Simulation summary

Formula  Symmetry  System  Theory  Remark  Result
AuBaGe  P6$_{3}$/mmc  -  r²SCAN+rVV10  -  density of states within about 0.2 eV of the Fermi level 0.782 states/eV per atom
MgGePAs  R3m  -  DFT-HSE06  -  density of states within about 0.2 eV of the Fermi level 0.054 states/eV per atom
RhCo$_{5}$MoTa  P4/mmm  -  DFT-r2SCAN  doubtful: a missing or small moment may come from starting with too little spin, or none  density of states within about 0.2 eV of the Fermi level 0.810 states/eV per atom
Zr$_{3}$ScC  Pm-3m  -  DFT-r2SCAN  -  density of states within about 0.2 eV of the Fermi level 1.018 states/eV per atom; Drude plasma energy (mean over directions) 3.717 eV; resistivity times mean free path, ρλ (mean over directions) 11.85 10⁻¹⁶ Ω m²
NaCl-type GaTe  -  ε$_{biax}$ = +2.25% in the (001) plane, all other strains zero  PBEsol+SOC  -  density of states within about 0.2 eV of the Fermi level 0.424 states/eV per atom; mean Fermi velocity 10.72 10⁵ m/s
Ti$_{2}$HfAlN$_{4}$  P2/m  at the lattice parameters of ScHfTi$_{2}$N$_{4}$  optPBE-vdW  -  density of states within about 0.2 eV of the Fermi level 0.440 states/eV per atom
In$_{3}$YMg$_{2}$  Cmmm  (1 0 0) surface plane, 6.8 Å thick  DFT-PBEsol  doubtful  density of states within about 0.2 eV of the Fermi level 0.606 states/eV per atom
Al$_{2}$La$_{2}$ZnMg  Immm  -  SOGGA  -  density of states within about 0.2 eV of the Fermi level 0.945 states/eV per atom
NiMo$_{2}$  I4/mcm  at the lattice parameters of Ta$_{2}$Ni  DFT-HSE06  -  density of states within about 0.2 eV of the Fermi level 0.635 states/eV per atom
MgTa2C  R-3m  -  HSEsol  -  density of states within about 0.2 eV of the Fermi level 0.261 states/eV per atom; mean Fermi velocity 4.152 10⁵ m/s
TiRu$_{4}$W$_{3}$  I4/mmm  -  DFT-r2SCAN  -  density of states within about 0.2 eV of the Fermi level 0.572 states/eV per atom; shear modulus (Hill average) 105.8 GPa; Young's modulus (Hill average) 283.0 GPa; elastic constant C11 394.7 GPa; elastic constant C12 228.8 GPa; elastic constant C13 237.0 GPa
Nb3Ni  Pm-3n  -  WC  -  density of states within about 0.2 eV of the Fermi level 1.157 states/eV per atom